Calculated properties

Crystal; Symmetry; Case; Functional; Remark; E_f [eV/atom]
HfNiCu; Cmcm; -; DFT-r2SCAN; -; -0.38
ZrRuCoSi2; I-4m2; -; r2SCAN-L; -; -0.71
Ta2H3; Fdd2; -; DFT-r2SCAN; -; -0.09
D022 VNi3; I4/mmm; -; DFT-r2SCAN; -; -0.22
Co3Ni5; P2/m; -; DFT-r2SCAN; -; 0.00
ZrCu5Sb; P4/mmm; -; PET-MAD-S 1.6 (machine-learned potential); doubtful: it relaxed to a cell whose proportions differ from the given one's by over 8%; 0.14
Ir2SiO7; P2221; -; r2SCAN+rVV10; -; -1.43
Sc4SeS2; R-3m; -; DFT-PBEsol; -; -1.63
BaInGa3; I4mm; -; DFT-r2SCAN; -; -0.48
Cu3RuF8; C2; -; DFT-r2SCAN; -; -1.66
YMgNi; Pmma; -; DFT-r2SCAN; -; -0.27
Fe2NiGa inverse Heusler alloy; -; -; DFT-r2SCAN; -; -0.18
Ca4AgAl; P4/mmm; -; DFT-r2SCAN; -; -0.17
CuPdCl4; C2/m; -; r2SCAN+U+rVV10; -; -0.64
YPd2Al; Fm-3m; -; DFT-r2SCAN; -; -0.86
ZrRu2Si2; I4/mmm; -; vdW-DF; doubtful: it includes the strain energy of another functional's geometry; -0.62
TiTa4W5; P4/mmm; -; DFT-PBEsol; -; -0.06
Mg3Cu4Al; P4/mmm; -; optB86b-vdW; -; -0.13
Cu4ZrS4; I-42m; -; DFT-r2SCAN; -; -0.70
Cd6MgMnS4Se4; P2/m; -; DFT-r2SCAN; -; -0.81
TeI2 (tellurium(II) iodide); I41/amd; -; r2SCAN+rVV10; -; 0.02
HfZr2O3; P-62m; -; DFT-r2SCAN; -; -2.86
Hf3RhCu2; P4/mmm; -; DFT-HSE06; doubtful: it includes the strain energy of another functional's geometry; -0.36
Ta0.267Nb0.733C; Fm-3m; random solid solution; DFT-r2SCAN; -; -0.65
Li14Pt3Au2B10C10; R-3m; no spin; r2SCAN+D4; -; -0.43
BeZn3Te4; P-43m; -; DFT (LDA); -; -0.38
La2YCu2Ga2; R-3m; -; DFT-r2SCAN; -; -0.46
chalcopyrite-type zinc tin antimonide; -; -; DFT-r2SCAN; -; -0.11
Ti4TaN4; I4/m; -; DFT (LDA); -; -1.90
Hf2Zr2Zn2In5; Pm; -; DFT-PBEsol; -; -0.29
La2Mg3Ni2Zn; Cm; -; DFT-r2SCAN; -; -0.25
Ba4In6O13; Iba2; -; DFT-HSE06; -; -1.98